DFT results

## SnPdRh$_{2}$ in P4/mmm, #123
r2SCAN meta-GGA results
ΔE$_{hull}$: 78 meV/atom
atomization energy per atom: 4.84 eV/atom
total DOS at the Fermi energy: 0.87 per eV per atom
unenhanced Sommerfeld coefficient γ: 8.20 mJ/(mol K²)
ρ: 11.63 g/cm³
formation enthalpy with spin-orbit coupling: -0.277 eV/atom

## Fe$_{2}$LaSrO$_{6}$ in R32, #155
r2SCAN+U results
ΔE$_{hull}$: 13 meV/atom
total DOS at the Fermi energy: 0.10 per eV per atom
unenhanced Sommerfeld coefficient γ: 2.5 mJ/(mol K²)
ρ: 6.11 g/cm³

## InAl$_{3}$P$_{4}$ in Cm, #8
GGA-PBEsol results
directionally averaged linear coefficient of thermal expansion (CTE) at 300 K: 2.638 ppm/°C
Grüneisen parameter at 300 K: 0.394
heat capacity at 300 K under constant pressure: 169.60 J/(mol K)
entropy S at T = 298.15 K: 194.16 J/(mol K)

## GaNiSi in F-43m, #216, element: Ni
r2SCAN, harmonic results
ratio of upper to lower edge energy of the lowest-energy phonon gap with the r2SCAN meta-GGA (taken as 1 if gapless): 1.13
zero-point energy (r2SCAN): 40.3 meV/atom
DFT (r2SCAN) vibrational entropy at T = 298 K: 81.6 J/(mol K)
nickel phonon band centre ω$_{av}$ (r2SCAN): 209 1/cm
nickel mean force constant ⟨F⟩ calculated with r2SCAN: 171 N/m
RMS displacement of Ni along one axis at 0 K (r2SCAN): 0.0411 Å

## SrPo in Fm-3m, #225
r2SCAN+rVV10 results
Cv (T = 50 K): 31.4 J/(mol K)
Cv (T = 100 K): 43.8 J/(mol K)
Cv (T = 200 K): 48.2 J/(mol K)
Cv (T = 298 K): 49.2 J/(mol K)
Cv (T = 600 K): 49.6 J/(mol K)
Cv (T = 1000 K): 49.8 J/(mol K)

## Fe6Rh3N in R-3m
r2SCAN meta-GGA results
ΔE$_{hull}$: 182 meV/atom
atomization energy per atom: 4.93 eV/atom
total DOS at the Fermi energy: 0.68 per eV per atom
unenhanced Sommerfeld coefficient γ: 16.1 mJ/(mol K²)
ρ: 8.94 g/cm³

## PrMo2Si2C in P4/mmm, at: M
r2SCAN, harmonic results
ratio of upper to lower edge energy of the lowest-energy phonon gap with the r2SCAN meta-GGA (taken as 1 if gapless): 1.17
zero-point energy (r2SCAN): 49.4 meV/atom
DFT (r2SCAN) vibrational entropy at T = 298 K: 148.8 J/(mol K)
DFT-r2SCAN lowest phonon wavenumber at q = M (negative for an imaginary mode): 103 1/cm

## Sr2ZnGe3 in P63/mmc
r2SCAN meta-GGA results
ΔE$_{hull}$: 3 meV/atom
atomization energy per atom: 3.38 eV/atom
total DOS at the Fermi energy: 0.09 per eV per atom
unenhanced Sommerfeld coefficient γ: 1.32 mJ/(mol K²)
ρ: 5.11 g/cm³

## Ga$_{2}$AgY$_{2}$ in C2/m, #12
r2SCAN meta-GGA results
ΔE$_{hull}$: 25 meV/atom
atomization energy per atom: 3.98 eV/atom
total DOS at the Fermi energy: 0.45 per eV per atom
unenhanced Sommerfeld coefficient γ: 5.30 mJ/(mol K²)
ρ: 6.37 g/cm³

## Ni$_{2}$CrTi$_{3}$P$_{6}$O$_{24}$ in R3, #146
r2SCAN+U results
vibrational entropy at 50 K: 25 J/(mol K)
vibrational entropy at 100 K: 119 J/(mol K)
vibrational entropy at 200 K: 346 J/(mol K)
vibrational entropy at 298 K: 551 J/(mol K)
vibrational entropy at 600 K: 1030 J/(mol K)
vibrational entropy at 1000 K: 1447 J/(mol K)

## Mg4PdBi in C2/c
r2SCAN meta-GGA results
ΔE$_{hull}$: 68 meV/atom
atomization energy per atom: 2.54 eV/atom
total DOS at the Fermi energy: 0.32 per eV per atom
unenhanced Sommerfeld coefficient γ: 4.56 mJ/(mol K²)
ρ: 4.98 g/cm³
formation enthalpy with spin-orbit coupling: -0.328 eV/atom

## Pt$_{4}$Pd$_{7}$Ru in P-3m1, #164
r2SCAN meta-GGA results
ΔE$_{hull}$: 35 meV/atom
atomization energy per atom: 4.81 eV/atom
total DOS at the Fermi energy: 1.45 per eV per atom
unenhanced Sommerfeld coefficient γ: 41.2 mJ/(mol K²)
ρ: 15.11 g/cm³
formation enthalpy with spin-orbit coupling: 0.004 eV/atom